In1 Mg2 Mo1 O6 [P1], at 600 kelvin
functional: r2SCAN+U
intragranular κ_lat along the a axis (grain size 100 nm): 2.6 W/(m K)
lattice thermal conductivity along the b axis within a single 100 nm grain: 2.7 W/(m K)
grain-interior phonon thermal conductivity parallel to c at 100 nm grain size: 2.6 W/(m K)

Bi1 O3 Sc1 [R3c]
functional: r2SCAN shifted to the HSE06 gap
ordinary-ray index of refraction at a wavelength of 589 nm: 2.38
nc(589 nm): 2.33

Cu1 Ga5 La1 Ni1 [Imm2]
functional: r²SCAN
3d orbital population per Cu atom (occupied states): 9.6
occupied Cu 3d band centre relative to EF: -4.03 eV
4s orbital population per Ga atom (occupied states): 1.1
occupied Ga 4s band centre relative to EF: -6.70 eV
4p orbital population per Ga atom (occupied states): 2.1
occupied Ga 4p band centre relative to EF: -3.82 eV

MnSeO3 [Pnma]
functional: r2SCAN+U
pressure coefficient of the band gap dE_g/dP: -47.8 meV/GPa
calculated volumetric deformation potential of the energy gap: 4.17 eV
calculated change in the smallest direct energy gap per unit volumetric strain: 4.21 eV
d(log moment)/d(log volume): 0.09
incompressibility K: 87.3 GPa

Al1 Fe2 [I4₁/amd], (001) facet, t_film = 11.2 Å
functional: HSE
remark: doubtful: it includes the strain energy of another functional's geometry
surface energy: 1.84 J m-2

Ba1 Cu1 S3 Y1 [Cmcm]
functional: r²SCAN
cell volume per atom: 23.2 Å³/atom

Au1 C2 P1 Sc4 [P6̄m2]
functional: r²SCAN
abs. cross section per particle volume (small sphere in water, 400–700 nm): 15 μm²/μm³
abs. cross section per particle volume (small sphere in water, 700–1350 nm): 5.3 μm²/μm³

non-crystalline Ge–Se (32 at.% Ge and 68 at.% Se)
functional: r2SCAN+rVV10
remark: a learned potential made the glass; its conductivities tend to be high
minimum thermal conductivity at 300 K (Cahill-Pohl model): 0.26 W/(m K)
Cahill-Pohl minimum thermal conductivity at high temperature: 0.26 W/(m K)
longitudinal sound speed cL: 2.18 km/s
transverse sound speed cT: 1.22 km/s

InAlP2Se8 [P222]
functional: r²SCAN
remark: signs depend on the cell's orientation
NLO coefficient d14: 10.7 pm/V

BiMnInO6 [P-31c]
functional: r2SCAN+U
root-mean-square displacement of bismuth along the c axis at 298 K: 0.075 Å
Bi RMS displacement ⊥ c at 298 K: 0.055 Å
root-mean-square displacement of manganese along the c axis at 298 K: 0.065 Å
Mn RMS displacement ⊥ c at 298 K: 0.055 Å
root-mean-square displacement of indium along the c axis at 298 K: 0.063 Å
In RMS displacement ⊥ c at 298 K: 0.066 Å

B2 Be1 Fe5 [I4/mcm], (211) facet
functional: r²SCAN
surface energy: 2.93 J m-2

BaMnAl4 [Pmma]
functional: r²SCAN
elastic modulus c11: 121 GPa
elastic modulus c12: 35.1 GPa
elastic modulus c13: 18.5 GPa
elastic modulus c22: 106 GPa
elastic modulus c23: 22.2 GPa
elastic modulus c33: 72.5 GPa

Cd5 Li2 O5 [P3m1], (011̄5) facet
functional: r²SCAN
surface energy: 0.76 J m-2

RuIr3Ga4 [Im-3m]
functional: r2SCAN+rVV10
remark: doubtful: it includes the strain energy of another functional's geometry
mixing enthalpy with respect to Pm3̄m IrGa and Pm3̄m RuGa: -68.20 meV atom⁻¹

Au1 F1 Ra1 Se1 [P4/nmm], -1% equibiaxial strain in (110)
functional: GGA-PBEsol
E(ε) − E(0): 0.763 meV atom⁻¹
mean in-plane stress σ∥ (positive = tensile): -0.552 GPa

Al1 Ga1 Se6 Zn3 [R3], F atom occupying a Se lattice site (FSe), position 3a, x/a = 0, y/b = 0, z/c = 0.63
functional: HSE
remark: further charges may be stable
transition level (+/-) above Ev: 2.52 eV
transition level (+/-) below Ec: 0.06 eV

O7 Pb1 Ti3 [P2₁/m]
functional: r2SCAN shifted to the HSE06 gap
zero-frequency electronic refractive index: 2.33
high-frequency dielectric constant: 5.44
refractive index at 589 nm: 2.43
long-wavelength refractive-index anisotropy: 0.062
Δn at 589 nm: 0.076
Abbe number (νd): 19

Ti3ZnGa6Al2 [P4/mmm]
functional: r²SCAN
shear modulus: 61 GPa
elastic modulus (E): 155 GPa

Fe12 P5 [R32]
functional: r2SCAN + SOC
MAE density: -0.69 MJ/m³
magnetocrystalline anisotropy (MCA): -0.074 meV per magnetic atom
spin contribution to the magnetization: 1.49 T

Rb1 Sb1 [P2₁/c]
functional: r2SCAN + SOC
valence-band spin splitting: 0.00 meV
valence-band spin-splitting coefficient α: 0.00 eV Å
conduction-band spin splitting Δc: 0.00 meV
linear spin-splitting coefficient of the conduction band: 0.00 eV Å

Ag1 Cd2 Ga1 Se4 [I4̄2m], Co atom occupying a Ga lattice site (CoGa)
functional: r2SCAN+rVV10 with HSE06 band edges
N_unpaired (q = 0): 4
N_unpaired (q = -1): 3

C3 Si1 Sn1 [R3m]
functional: r2SCAN+rVV10
E_f: 0.92 eV/atom

Pt1 Rh5 V6 [Immm]
functional: r²SCAN
g(EF): 0.77 per eV per atom

Ni2Pt2GeSi [P4mm]
functional: r²SCAN
Bader volume averaged over Ni sites: 10.6 Å^3
Bader volume averaged over Pt sites: 18.2 Å^3
Bader volume averaged over Ge sites: 11.9 Å^3
Bader volume averaged over Si sites: 9.2 Å^3